When Fe4MnV5 (P4/mmm, #123) is calculated with r²SCAN (remark: doubtful), the volume of the unit cell is 129.0 Å³ and the number of formula units Z is 1. We ran PET-OMat-S (machine-learned potential) on NiCa6As2 (P-62m, #189) and found that its volume of the unit cell (9 atoms) is 241.6 Å³ and its volume per atom is 26.85 Å³. When Al2Ga5N4As3 (Imm2) is calculated with rev-vdW-DF2, the volume of the unit cell is 440.2 Å³ and the number of formula units Z is 2. We ran SG4 on In4NSb3 (P3m1, #156) and found that its volume of the unit cell is 234.4 Å³ and its number of formula units Z is 1. We ran MS-B86bl on SnHg2ZnTe4 (P-4m2) and found that its volume of the unit cell is 289.0 Å³, its number of atoms in the cell is 8 and its volume per atom is 36.12 Å³. We ran r²SCAN on SnCdCu2S2Se2 (Amm2, #38) and found that its volume of the unit cell is 730.7 Å³, its number of formula units Z is 4 and its volume per atom is 22.84 Å³. When Ba2Ca2Zn2AsPBi2 (Cm, #8) is calculated with HSE, the volume of the unit cell is 591.7 Å³ and the number of formula units Z is 2. When HfZrSeS5 (Pm) is calculated with r2SCAN+D4, the volume of the unit cell is 172.2 Å³ and the number of atoms in the cell is 8.